formula	space group	theory	result
scheelite-type LuVO₄	-	PET-OMAD-S (machine-learned potential)	unit cell volume 271.4 Å³; number of atoms in the cell 24
ordered Sc₀.₂₅In₀.₂₅Al₀.₅N	R3m	LDA	cell volume V (hexagonal axes, 24 atoms) 237.4 Å³
Cd₂PbS₂Te	Imm2	mBEEF	unit cell volume (12 atoms) 376.0 Å³; volume per atom 31.33 Å³
ZrTaSi4	Amm2	PBEsol	unit cell volume (12 atoms) 185.5 Å³; volume per atom 15.46 Å³
Ag₂CuAl₃ intermetallic	P3m1	r2SCAN	unit cell volume 92.97 Å³; number of atoms in the cell 6; volume per atom 15.50 Å³
GeSi₃O₈	C2/m	SevenNet-l3i5 (machine-learned potential)	cell volume 201.4 Å³; number of formula units Z 2
MnAu4	I4/m	r2SCAN	unit cell volume 170.5 Å³; number of atoms in the cell 10
MgLi₂SiS₄	C2	PBEsol	volume of the conventional unit cell 320.1 Å³; number of formula units Z 2; volume per atom 20.00 Å³